CuAu-ordered InGaP2, p-type transport by HSE06+SOC -> (PF/τ)_max (300 K, abs(S) ≥ 100 μV/K) 9.5 ×10¹⁰ W/(m K² s), (PF/τ)_max (600 K, abs(S) ≥ 100 μV/K) 36 ×10¹⁰ W/(m K² s)
ZnGa4As4S in R3m, holes by r²SCAN+SOC (remark: The undoped crystal's own electrons and holes change the coefficient by 10 μV/K or more up to 10¹⁸ per cm³ at 900 K, and the second set's often at heavier doping and lower temperature too. Those values hang on the gap, and on giving electrons and holes the same relaxation time. r2SCAN usually makes a gap too narrow. HSE06 gives these bands a gap of 1.32 eV) -> (PF/τ)_max (300 K, abs(S) ≥ 100 μV/K) 2.4 ×10¹⁰ W/(m K² s), (PF/τ)_max (600 K, abs(S) ≥ 100 μV/K) 9.3 ×10¹⁰ W/(m K² s), (PF/τ)_max (900 K, abs(S) ≥ 100 μV/K) 18 ×10¹⁰ W/(m K² s)